At the DFT-r2SCAN level, a neutral nitrogen-site vacancy (VN) (site 1 of 3) in GaAlNP (Cm) (36-atom cell, from the pure elements) shows a formation energy of 3.9 eV.

At the r2SCAN+rVV10 level, a neutral gallium-site vacancy (VGa) in defect chalcopyrite cadmium selenogallate (Ga-rich) shows a formation energy of 3.8 eV.

At the DFT-r2SCAN level, a neutral titanium-site vacancy (VTi) in Au2TiAl (Fm-3m) (Ti-rich) shows a formation energy of 0.9 eV.

At the DFT-r2SCAN level, a neutral H interstitial in Y3In3TiS8 (R-3m) (30-atom cell, from the pure elements) shows a formation energy of 1.3 eV.